DFT results

Compound  Space group  Method  Result
MnGa₂F₆  Imma, No. 74  r²SCAN+U  cell volume V 577.1 Å³; number of atoms in the cell 36
SnSi2  Cm  PET-OMAD-S (machine-learned potential)  volume of the unit cell (Z = 8) 584.4 Å³
Ga₄SeS₃Te₂  Cm, No. 8  DFT (r2SCAN)  unit cell volume 535.2 Å³; number of formula units Z 2
PbAuO₂  P1̄, No. 2  vdW-DF3-opt2  volume of the unit cell (8 atoms) 137.8 Å³